Computed values

Task: estimate the HSE06 result for AlMoF6 (Fm-3m).
Answer: maximum absolute local magnetic moment on Mo (atomic-sphere integration) 1.76 Bohr magnetons

Task: estimate the r2SCAN + SOC result for electrons in the conduction band of lithium hexatitanate (C2/m) (remark: The electrons are so heavy that they may hop rather than move in bands, which the calculation assumes).
Answer: maximum PF/τ at 300 K 9.8 ×10¹⁰ W/(m K² s), maximum PF/τ at 600 K 12 ×10¹⁰ W/(m K² s) and maximum PF/τ at 900 K 14 ×10¹⁰ W/(m K² s)

Q: What does r2SCAN give for Sr$_4$Zr$_4$O$_{11}$ (Pm)?
A: The Δa/a (%) per 1% ΔV/V is 0.28, the Δb/b (%) per 1% ΔV/V is 0.44 and the axial strain ε$_c$ (%) at a volume strain of 1% is 0.28.

Q: What does r2SCAN give for La2MgPd3Sb4 (P-4m2)?
A: The average imaginary part of the interband relative permittivity (800–2500 nm) is 18.

Task: estimate the r2SCAN+rVV10 result for InGaSeS (P$\bar{3}$m1) (at 600 K).
Answer: intragrain lattice thermal conductivity along a for a grain size of 100 nm 5.7 W/mK, b-axis κ$_{ph}$ within one 100 nm crystallite 5.7 W/mK and phonon thermal conductivity in the c direction inside one 100 nm grain 0.44 W/mK

Task: estimate the r2SCAN result for Mg$_6$GaGe$_2$ (Immm).
Answer: B$_0$ 52 GPa

Q: What does r2SCAN+rVV10 give for Ga$_2$TeSe$_2$ (Cc)?
A: The B$_0$ is 38 GPa.

Q: What does r2SCAN give for TiRh$_6$Ir (Fm$\bar{3}$m)?
A: The calculated bandgap is 0.0 eV.

Task: estimate the r2SCAN+rVV10 result for SrLaAl$_3$O$_7$ (Cmm2).
Answer: volumetric mass density 4.31 g/cm3, E$_{compound}$ − E$_{competing}$ phases 15 meV/atom and cohesive energy 6.60 eV atom⁻¹

Task: estimate the r2SCAN result for AgPdNbO4 (C2).
Answer: volume per atom 13 Å³/atom

Q: What does r2SCAN give for MgZr5N6 (C2/m) (remark: metallic, and in good metals electrons carry most of the heat)?
A: The K/G is 1.49, the v$_l$ is 8.37 km/s, the transverse speed of sound is 4.98 km/s, the average sound speed v$_{avg}$ is 5.52 km/s, the Debye temperature T$_D$ is 721 K and the minimum lattice thermal conductivity is 2.0 W/mK.

Q: What does r2SCAN give for the YAuO$_2$(01$\bar{1}$2) surface (R$\bar{3}$m)?
A: The specific surface energy is 0.8 J m-2.

Task: estimate the r2SCAN+rVV10 result for Rb$_2$ReI$_4$Br$_2$ (C2/m).
Answer: shortest Re–Br bond length 2.52 Å, shortest Re–I bond length 2.74 Å and shortest Rb–Br bond length 3.56 Å

Task: estimate the r2SCAN+rVV10 result for CsGd$_2$CuTeS$_3$ (Cmcm).
Answer: magnitude of the Gd spin magnetic moment with spin-orbit coupling 6.93 Bohr magnetons

Task: estimate the r2SCAN+U+rVV10 result for NaMn$_5$Cl$_{12}$ (C2/m).
Answer: net spin moment 1.3 Bohr magnetons per atom

Task: estimate the r2SCAN+rVV10 result for Ba$_2$AtBrF$_2$ (P4mm).
Answer: occupation n_2p per F atom 5.8 and centre of gravity of the occupied F 2p states with respect to the top of the valence band -3.79 eV

Q: What does r2SCAN give for FePdPtAg (P4mm)?
A: The unscreened Drude plasma frequency ħω_p is 6.08 eV, the minimum principal-axis bare plasma energy ħω_p,min is 5.96 eV, the −Re(ε)/Im(ε) at a wavelength of 633 nm is 0.23, the α$_s$ (opaque sample) is 35 %, the T$_{lum}$ (film thickness 10 nm) is 20 % and the spectral extent of optical hyperbolicity is 0.00 eV.

Task: estimate the r2SCAN result for La₂CoRuGe₂ (P4̄m2, tetragonal).
Answer: maximum sphere-projected spin moment 0.36 Bohr magnetons

Q: What does r2SCAN give for Ca$_3$MgAl (Cmcm)?
A: The volume-specific absorption cross-section σ$_{abs}$/V of a small sphere in H₂O (400–700 nm) is 31 μm²/μm³ and the volume-specific absorption cross-section σ$_{abs}$/V of a small sphere in H₂O (700–1350 nm) is 6.0 μm²/μm³.

Task: estimate the r2SCAN+rVV10 result for cubic Cs$_2$PbCl$_6$(100) covered by cubic Cu$_3$TaS$_4$(100).
Answer: minimum atom–atom distance between film and substrate 2.17 Å

Q: What does r2SCAN give for RuIr$_5$B$_4$ (C2/m)?
A: The C$_{11}$ is 514 GPa, the C$_{12}$ is 196 GPa, the C$_{13}$ is 254 GPa, the C$_{22}$ is 556 GPa, the C$_{23}$ is 181 GPa and the C$_{33}$ is 495 GPa.

Task: estimate the r2SCAN + SOC result for CsTlSnCl$_4$ (I4mm).
Answer: VB spin splitting 4 meV, conduction band spin-splitting energy 26 meV and conduction band spin splitting parameter α$_c$ 0.79 eV Å

Task: estimate the LDA result for Nb$_5$In (P4/mmm) (+1.2% biaxial strain in the (001) plane).
Answer: density of electronic states g(E) within roughly 0.2 eV on either side of the Fermi level 0.785 states/eV per atom

Task: estimate the r2SCAN result for BeZnTe$_2$ (P$\bar{4}$m2) (+0.75% uniaxial strain along [001]).
Answer: calculated E$_g$ (direct) 2.490 eV

Task: estimate the r2SCAN+D3(BJ) result for InCl3 (R-3) (at 3 GPa).
Answer: lowest zone-center optical phonon frequency (negative if imaginary) 68.34 cm-1

Task: estimate the r2SCAN+U result for BaV3O8 (P-1).
Answer: square root of the a-axis mean-square displacement of O at 298 K 0.101 Å, u$_{rms}$(O) along b at 298 K 0.101 Å and r.m.s. amplitude of thermal vibration of O along the c-axis at T = 298 K 0.117 Å

Q: What does r2SCAN give for ScSeS (P-1)?
A: The electron effective mass at 2° from the b axis is 0.19 m₀, the electron m* at 27° relative to the c axis is 4.8 m₀ and the m$_e$* (20° from a*) is 7.6 m₀.

Q: What does r2SCAN+U give for Fe$_2$Sc$_2$O$_7$ (Fd$\bar{3}$m)?
A: The B$_0$ is 205 GPa.

Task: estimate the r2SCAN+rVV10 result for CsInSb$_2$As$_2$ (C222$_1$) (temperature: 300).
Answer: r2SCAN Boltzmann-transport lattice thermal conductivity κ$_l$ along the best-conducting direction at 300 K 1.77 W/mK, lattice contribution to the thermal conductivity at 300 K (directional average, single isotope per element, r2SCAN + BTE) 1.14 W/mK, four-phonon scattering fraction for heat-carrying modes at 300 K from the Boltzmann transport equation with r2SCAN 9.1 %, mean free path above which phonons carry half of the heat at 300 K (Boltzmann transport, r²SCAN) 18.9 nm, lattice thermal conductivity κ$_a$ at 300 K from r2SCAN BTE calculations 1.77 W/mK and lattice thermal conductivity along the b axis at 300 K (BTE, r2SCAN) 1.14 W/mK

Task: estimate the r2SCAN result for NiRu$_4$Ir$_5$ (P4/mmm).
Answer: volume-specific absorption cross-section σ$_{abs}$/V of a small sphere in H₂O (400–700 nm) 6.7 μm²/μm³ and volume-specific absorption cross-section σ$_{abs}$/V of a small sphere in H₂O (700–1350 nm) 1.9 μm²/μm³

Task: estimate the r2SCAN+D3(BJ) result for Cd substituting for Ga (14-fold site) in YRh4CuGa2 (P4/mmm) (1 in 8).
Answer: density of electronic states g(E) within roughly 0.4 eV on either side of the Fermi level 0.527 states/eV per atom

Q: What does r2SCAN give for Na$_3$PaS$_4$ (Cmmm)?
A: The calculated lowest direct bandgap is 1.92 eV and the calculated band gap including spin-orbit coupling is 1.63 eV.